Calculated properties

Calculations on Rh<sub>4</sub>AuAl<sub>5</sub> in P4/mmm with r²SCAN yield a CIELAB lightness L* of 77, an a* coordinate in CIELAB color space of 3, a b* value of 9 and a chroma in the CIE L*a*b* colour space of 10.